DFT results

- florenskyite (TiFeP): r²SCAN+SOC orbital moment μ$_{L}$ of Ti for b-axis magnetisation 0.000 μB, m$_{L}$(Ti) with spins along the a direction -0.004 μB